Formula & Space group & Theory & Result \\
\hline
ScRh6SiP3 & P-6 & r2SCAN meta-GGA & field gradient Vzz (P) 3.97 ×10²¹ V/m²; field gradient's asymmetry (P) 0.78 \\
rhombohedral InSe(0001) deposited on trigonal La$_{2}$O$_{3}$(0001) & - & r²SCAN+rVV10 & work of separation 0.40 J/m²; shortest distance across 3.41 Å; interface dipole -0.17 eV \\